Calculated properties

Ce2O2IBr [P4mm] was studied in r2SCAN+U, where its spin splitting between the valence band edges equals 1.91 eV and its CBM offset between the two spin channels equals 0.56 eV.